First-principles data

formula, symmetry, method, result
Zn4Ca5Sr, "P4/mmm, No. 123", DFT (PBEsol), unit cell volume 275.7 Å³; number of formula units Z 1; volume per atom 27.57 Å³
ZnCdMg2Se4, "Pm, No. 6", PET-MAD-S 1.6 (machine-learned potential), conventional cell volume (8 atoms) 208.1 Å³
Pb3CdS4, R-3m, BEEF-vdW, "volume of the conventional unit cell (hexagonal axes, Z = 3) 624.4 Å³"
Pb3Sn3S2Se4, "C2, No. 5", AM05, unit cell volume 636.0 Å³; number of atoms in the cell 24
B2 TiZn, Pm-3m, SevenNet-l3i5 (machine-learned potential), volume of the unit cell (2 atoms) 31.18 Å³
MoCr2NbN4, "Pmm2, No. 25", SevenNet-0 (machine-learned potential), volume of the conventional unit cell 77.26 Å³; number of atoms in the cell 8; volume per atom 9.658 Å³
Cr3Rb2S4, "Cm, No. 8", DFT (r2SCAN), unit cell volume (Z = 2) 455.6 Å³; volume per atom 25.31 Å³
Pb2C, "Imma, No. 74", DFT (PBEsol), cell volume V 287.5 Å³; number of formula units Z 4
In2ScLaO6, "R-3, No. 148", r2SCAN+rVV10, conventional cell volume (hexagonal axes) 450.4 Å³; number of atoms in the cell 30
VCuO3, "P-1, No. 2", r2SCAN+U, unit cell volume (Z = 2) 123.4 Å³
BiAsS3, "Pnma, No. 62", DFT-LDA, unit-cell volume (Z = 4) 437.9 Å³; volume per atom 21.90 Å³
ZrUO4, "P-1, No. 2", DFT (r2SCAN), cell volume V (Z = 2) 156.4 Å³; volume per atom 13.03 Å³
delta-Ni2Al3, "P-3m1, No. 164", PW91, volume of the conventional unit cell 69.89 Å³; number of atoms in the cell 5
InAg2LaO4, "P-3m1, No. 164", rMS-RPBEl, unit cell volume (8 atoms) 141.4 Å³
KAuO2, C2/m, r2SCAN+rVV10, conventional cell volume 129.3 Å³; number of formula units Z 2
In3NiPd2, "P4/mmm, No. 123", DFT (PBEsol), volume of the conventional unit cell 98.30 Å³; number of atoms in the cell 6